* AlN/AlGaN (Al content 81.25%) heterojunction, (0001) orientation, at the in-plane lattice constant of Al0.8125Ga0.1875N: HSE06+SOC (remark: this method failed a lab check: barrier for holes) valence band offset E_v(AlN) − E_v(Al0.8125Ga0.1875N) -0.080 eV
* Bi2Pd8Zn (C2/m): r2SCAN electronic DOS at the Fermi energy 0.42 per eV per atom
* AgHfZr2 (Cmmm): r2SCAN average volume per atom 21.4 Å3/atom
* AsCd2Sb3Sn2 (C2): HSE06+SOC intrinsic carrier concentration at 300 K 1.8e+17 cm⁻³, intrinsic carrier concentration at 600 K 1e+18 cm⁻³, intrinsic carrier concentration at 900 K 3.1e+18 cm⁻³